Simulation summary

Task: estimate the DFT (r2SCAN) result for PdCu2Te3 [P63/mmc].
Answer: unit cell volume 251.5 Å³ and number of atoms in the cell 12